DFT results

## MgBe2As2 in P-3m1
GGA-PBEsol results
unit-cell volume: 78.61 Å³
number of formula units Z: 1
volume per atom: 15.72 Å³

## CoPt in Pm-3m
EAM (force field) results
unit-cell volume: 24.86 Å³
number of formula units Z: 1

## CaLiTeI in R3m
LDA results
unit-cell volume (hexagonal axes, 12 atoms): 437.2 Å³

## PtRh in R-3m
SCAN results
unit-cell volume (hexagonal axes): 84.96 Å³
number of atoms in the cell: 6

## BiGeTe3 in R-3
LDA results
unit-cell volume (hexagonal axes): 941.1 Å³
number of atoms in the cell: 30

## BiAlPo in R-3m
r2SCAN+rVV10 results
unit-cell volume (hexagonal axes, 18 atoms): 631.6 Å³

## Sn2HfGeO8 in Cmmm
r²SCAN results
unit-cell volume: 275.9 Å³
number of formula units Z: 2

## SrPF in Cmcm
GGA-PBEsol results
remark: doubtful: it relaxed to a cell whose proportions differ from the given one's by over 8%
unit-cell volume: 223.6 Å³
number of atoms in the cell: 12
volume per atom: 18.63 Å³